Calculated properties

[r2SCAN] Al2Ca3P4 (C2/c): unit cell volume (36 atoms) = 801.4 Å³
[r2SCAN] SnTi2C MAX phase (P63/mmc): unit cell volume = 119.4 Å³, number of atoms in the cell = 8
[WC] Hg2SSe (P3m1): unit cell volume = 220.3 Å³, number of formula units Z = 2
[rev-vdW-DF2] V2Te9 (C2/c): unit cell volume = 1324 Å³, number of atoms in the cell = 44, volume per atom = 30.09 Å³
[PBE] Ga3Pd7 (C2/m): unit cell volume = 301.8 Å³, number of atoms in the cell = 20, volume per atom = 15.09 Å³
[PBE] Zr3B4Cl2 (P-3m1): unit cell volume = 133.8 Å³, number of formula units Z = 1
[r2SCAN] Zr5Hf3N2 (Ibam): unit cell volume = 751.2 Å³, number of formula units Z = 4
[PBEsol] PtPdS2 (P-3m1): unit cell volume = 64.41 Å³, number of atoms in the cell = 4
[r2SCAN] Ba2Se7O16 (P1): unit cell volume = 457.5 Å³, number of formula units Z = 1
[PBEsol] Ni (Im-3m): unit cell volume = 20.91 Å³, number of atoms in the cell = 2
[PBEsol] Nb2TaN3 (Immm): unit cell volume (12 atoms) = 127.0 Å³
[HSEsol] Al3PdTaTi (Amm2): unit cell volume = 183.9 Å³, number of formula units Z = 2, volume per atom = 15.32 Å³
[PBEsol] Tc2Al (I4/mmm): unit cell volume (Z = 2) = 82.49 Å³
[r2SCAN] Ag2HgSiO4 (Pmn21): unit cell volume (16 atoms) = 228.6 Å³
[MACE-MPA-0 (machine-learned potential)] NiCoRuSi6 (P3m1): unit cell volume = 124.4 Å³, number of formula units Z = 1
[r2SCAN] Ti2ScCuS6 (P312): unit cell volume (10 atoms) = 187.4 Å³
[PBE] Cd4PbSrO6 (Cmmm): unit cell volume (Z = 2) = 410.0 Å³, volume per atom = 17.09 Å³
[r2SCAN] Sn3Pd13Ni4 (Imma): unit cell volume (80 atoms) = 1186 Å³
[r2SCAN] GaNa4I5 (I4/m): unit cell volume = 686.5 Å³, number of formula units Z = 2, volume per atom = 34.33 Å³
[PBEsol] Sn3ZrS8 (R-3m): unit cell volume (hexagonal axes, 36 atoms) = 833.4 Å³, volume per atom = 23.15 Å³
[PET-OMat-S+D3(BJ) (machine-learned potential)] B2Al3As4Sb (Cm): unit cell volume (Z = 2) = 400.8 Å³
[PBEsol] Al3NPAs (P3m1): unit cell volume (6 atoms) = 105.2 Å³
[LAK] Sr32Mg15SiP32 (Cm): unit cell volume (Z = 2) = 4352 Å³
[r2SCAN] NbTa2N3 (P-6): unit cell volume (6 atoms) = 68.46 Å³, volume per atom = 11.41 Å³